First-principles data

crystal  space group  system  functional  remark  result  experiment
CaYV2O6  P21  -  r²SCAN+U  -  bulk modulus 187 GPa  -
Al7Si16AsO48  P1  -  HSE06  -  calculated band gap with spin-orbit coupling 5.02 eV  -
SrHfGeO5  C2/c  -  r2SCAN  -  density 6.22 g/cm³; energy above competing phases -16 meV/atom; cohesive energy 6.30 eV/atom  -
Ba2Au  C2/m  -  r²SCAN+rVV10  -  plasma frequency 2.55 eV; rms Fermi velocity 3.32 ×10⁵ m/s; resistivity times mean free path 27.2 ×10⁻¹⁶ Ω m²; lowest plasma frequency 2.11 eV; highest plasma frequency 3.04 eV; resistivity times mean free path along best axis 20.2 ×10⁻¹⁶ Ω m²  -
Ti2IrPd  P4/mmm  -  r2SCAN  -  colour CIELAB (L*) 76; colour CIELAB (a*) 3; colour CIELAB (b*) -1; colour CIELAB (C*) 3  -
BaCuPF  P4/nmm  -  HISS  -  density of states within about 0.2 eV of the Fermi level 0.289 states/eV per atom; shear modulus (Hill average) 35.32 GPa; Young's modulus (Hill average) 89.97 GPa; elastic constant C11 129.7 GPa; elastic constant C12 20.92 GPa; elastic constant C13 50.17 GPa  -
MnF3  Pm-3m  spins ferromagnetic  vdW-DF-cx  -  density of states within about 0.4 eV of the Fermi level 0.140 states/eV per atom; spin polarisation near the Fermi level 99.87 %; largest spin moment on one atom 3.658 μB  MnF3 (monoclinic, C2/c): ordered moment = 4 μB (for Mn, 4.2 K)
CsAcAu2Sb2  P-3m1  -  r²SCAN+rVV10  -  volume 32.4 Å³/atom  -
YCu2ScO4  P-3m1  holes  r²SCAN with spin–orbit coupling  -  Seebeck coefficient at 300 K (doping 1e+18 per cm³) 828 μV/K; Seebeck coefficient at 300 K (doping 1e+19 per cm³) 629 μV/K; Seebeck coefficient at 300 K (doping 1e+20 per cm³) 430 μV/K; Seebeck coefficient at 300 K (doping 1e+21 per cm³) 230 μV/K  -
SrNiPd2In4  R-3m  -  r2SCAN  -  width of hyperbolic range 0.00 eV; mean interband ε2 from 800 to 2500 nm 28  -
TiGe2(010) (Fddd) deposited on Ca2Ge(100) (Pnma)  -  -  r²SCAN+rVV10 with HSE06 band edges  this method failed a lab check: a barrier's change between two metals on one substrate  electron barrier 0.294 eV; hole barrier 0.401 eV  -
YZnGe2  I4/mmm  -  r2SCAN  -  resistivity times mean free path along worst axis 24.5 ×10⁻¹⁶ Ω m²  -